At the r²SCAN level, Ti2Ni2In [P42/mnm] shows a worst-axis ρ0λ of 27.3 ×10⁻¹⁶ Ω m².
According to r²SCAN, BaSr4In [P4/mmm] has a worst-axis ρ0λ of 538 ×10⁻¹⁶ Ω m².
At the r²SCAN level, ScCoZn11 [C2/m] shows a worst-axis ρ0λ of 22.8 ×10⁻¹⁶ Ω m².
According to r²SCAN, Zr2Pd2P3 [C2/m] has a worst-axis ρ0λ of 39.6 ×10⁻¹⁶ Ω m².